DFT results

CsCl-type TlYb
functional: DFT (r2SCAN)
reflectance (450 nm): 64 %
reflectance (550 nm): 60 %
reflectance (633 nm): 62 %
reflectance (650 nm): 62 %

tetragonal In₂Ag (space group I4₁/amd, #141)
functional: DFT (r2SCAN)
reflectance (450 nm): 79 %
reflectance (550 nm): 82 %
reflectance (633 nm): 84 %
reflectance (650 nm): 84 %

orthorhombic In₂AuCu (space group Amm2, #38)
functional: DFT (r2SCAN)
reflectance (450 nm): 77 %
reflectance (550 nm): 77 %
reflectance (633 nm): 76 %
reflectance (650 nm): 75 %

orthorhombic WVHf (space group Imma, #74)
functional: DFT (r2SCAN)
reflectance (450 nm): 61 %
reflectance (550 nm): 63 %
reflectance (633 nm): 59 %
reflectance (650 nm): 59 %